At the r²SCAN+rVV10 level, C1 N2 Y6 (C2/m, no. 12) shows a modulus of rigidity (G) of 37.0 GPa, a Young's modulus of 95.7 GPa, a Poisson's coefficient ν of 0.29, a ρ of 4.89 g/cc, a bulk modulus of 76.6 GPa and a universal elastic anisotropy index of 3.8.
According to r2SCAN, La2 Ni1 Ru2 (Immm, no. 71) has a modulus of rigidity (G) of 24.2 GPa, a Young's modulus of 67.4 GPa, a Poisson's coefficient ν of 0.39, a ρ of 8.50 g/cc, a bulk modulus of 99.9 GPa and a universal elastic anisotropy index of 1.7.
At the r2SCAN level, Fe1 Sc4 Se1 (Pnma, no. 62) shows a modulus of rigidity (G) of 30 GPa and a Young's modulus of 77 GPa.
According to r2SCAN, Sc6CO2N3 (C2/m) has a modulus of rigidity (G) of 153 GPa, a Young's modulus of 366 GPa, a Poisson's coefficient ν of 0.19, a ρ of 4.30 g/cc, a bulk modulus of 198 GPa and a universal elastic anisotropy index of 0.01.
At the r²SCAN+rVV10 level, HgCdTe2 (P-4m2) shows a modulus of rigidity (G) of 13.4 GPa, a Young's modulus of 36.5 GPa, a Poisson's coefficient ν of 0.36, a ρ of 6.80 g/cc, a bulk modulus of 42.9 GPa and a universal elastic anisotropy index of 1.2.
According to r2SCAN, Ga8 La3 Pd3 (Immm, no. 71) has a modulus of rigidity (G) of 44.5 GPa, a Young's modulus of 115 GPa, a Poisson's coefficient ν of 0.29, a ρ of 7.83 g/cc, a bulk modulus of 90.1 GPa and a universal elastic anisotropy index of 0.40.
At the r2SCAN level, B2 Ga1 O6 Sc1 (R-3, no. 148) shows a modulus of rigidity (G) of 100 GPa, a Young's modulus of 257 GPa, a Poisson's coefficient ν of 0.28, a ρ of 4.16 g/cc, a bulk modulus of 188 GPa and a universal elastic anisotropy index of 0.66.
According to r2SCAN, Ca5Pd2In (I4/mcm) has a modulus of rigidity (G) of 19.1 GPa, a Young's modulus of 49.1 GPa, a Poisson's coefficient ν of 0.28, a ρ of 3.88 g/cc, a bulk modulus of 37.6 GPa and a universal elastic anisotropy index of 0.78.